Simulation summary

[r²SCAN] InZnPdHf in F-43m: states at the Fermi level = 0.33 per eV per atom
[r²SCAN] Cr2MnFe in Pmmm: states at the Fermi level = 0.63 per eV per atom